Within r2SCAN+rVV10 shifted to the HSE06 gap, KPtPaSe3 [Cmcm] is found to have a refractive index at 589 nm (along a) of 3.35, a refractive index at 589 nm (along b) of 2.99 and a refractive index at 589 nm (along c) of 5.13.
K3Y3NpSe8 [R-3m] was studied in r2SCAN+rVV10, where its hole mass (in the ab plane) equals 4.1 m_e.
RbAgGa2Br8 [P-3] was studied in r2SCAN+rVV10, where its field gradient Vzz (Ga) equals -0.34 ×10²¹ V/m², its field gradient's asymmetry (Ga) equals 0.00, its quadrupole coupling size (Ga) equals 1.40 MHz and its highest NQR line (Ga) equals 0.700 MHz.
The Rh–V exchange defect in vanadium rhodium arsenide (VRhAs) [Pnma, No. 62] (charge: 0) was studied in DFT-r2SCAN, where its energy to exchange two nearby atoms equals 1.53 eV.
the NbPt<sub>2</sub>/6H-SiC(0001) interface was studied in DFT-r2SCAN, where its interface energy equals 1.45 J/m².
cesium plutonium bromide (CsPu<sub>2</sub>Br<sub>6</sub>) [P-31m, No. 162] was studied in r2SCAN+U, where its magnetisation equals 0.32 T.
Within EV93, a (100) film of TiCo2Al2 (about 11 Å thick) is found to have a density of states within about 0.2 eV of the Fermi level of 0.710 states/eV per atom, a spin polarisation near the Fermi level of 2.19 % and a largest spin moment on one atom of 1.408 μB.
Within r2SCAN with HSE06 band edges, a Zr<sub>Y</sub> center in strontium yttrium aluminum oxide (Sr<sub>6</sub>Y<sub>2</sub>Al<sub>4</sub>O<sub>15</sub>) [C2, No. 5] (remark: further charges may be stable) is found to have a unpaired electrons (charge +1) of 0.00 and a unpaired electrons (charge 0) of 1.
Within DFT-r2SCAN, barium strontium gallium silicide (Ba<sub>2</sub>SrGa<sub>2</sub>Si<sub>2</sub>) [Immm, No. 71] is found to have a width of hyperbolic range of 0.30 eV and a mean interband ε2 from 800 to 2500 nm of 11.
Within r2SCAN+U+rVV10, cesium gallium titanium chloride (Cs<sub>2</sub>GaTiCl<sub>6</sub>) [Immm, No. 71] is found to have an energy above hull of 57 meV/atom and a density of 3.38 g/cm³.
Within r2SCAN+rVV10, C12H20N10O6Zn [P-1] is found to have a bulk modulus of 24 GPa.
Within PBEsol+DMFT at 600 K with a fixed double counting, paramagnetic, Zr2CoGe2 [C2/m] is found to have a paramagnet's gap by DMFT of 0.0 eV, a mass enhancement by DMFT of 1.28, an electronic heat capacity coefficient γ by DMFT, per formula unit of 9.6 mJ/(mol K²), a largest instantaneous local moment along one axis by DMFT of 1.42 μB and a paramagnet's largest lasting local moment along one axis by DMFT of 0.28 μB.
Within DFT-r2SCAN, a Va<sub>Se</sub>[0] center (next to 2 Sn and 1 Ti) in a sheet of TiSnS<sub>3</sub>Se (36-atom supercell, elemental reference states) is found to have a formation energy of 1.22 eV.
Within r2SCAN+rVV10, RbScP2S7 [C2] is found to have an electron mass (normal to the bc plane) of 0.51 m_e, an electron mass (along b) of 0.74 m_e and an electron mass (along c) of 4.6 m_e.
Within DFT-r2SCAN, strontium palladium phosphide (SrPd<sub>2</sub>P<sub>2</sub>) [I4/mmm, No. 139] is found to have an absorption of a small sphere in water (400 to 700 nm) of 19 μm²/μm³ and an absorption of a small sphere in water (700 to 1350 nm) of 11 μm²/μm³.
The (110) surface plane of Nb-Co-Al compound NbCo<sub>3</sub>Al<sub>2</sub> [P4/mmm, No. 123] (film 7.8 angstroms in thickness) was studied in r2SCAN+rVV10, where its density of states within about 0.2 eV of the Fermi level equals 0.879 states/eV per atom.